Ca2Pt3O8 (R-3m, rhombohedral) / DFT (r2SCAN) (remark: without LO-TO splitting) / top optical phonon: 623 cm-1
Ca5Mg4Ag (P4/mmm, tetragonal) / DFT (r2SCAN) / states at the Fermi level per eV per atom of its element (Ca 3d): 0.82 / states at the Fermi level per eV per atom of its element (Ag 4d): 0.026
Pd7InSe2 (I4/mmm, tetragonal) / DFT (r2SCAN) / mean Bader charge (Pd): -0.07 e / mean Bader charge (In): 0.86 e / mean Bader charge (Se): -0.18 e
RbTmS2 (R-3m) / r2SCAN and r2SCAN+rVV10 / static permittivity: 10.7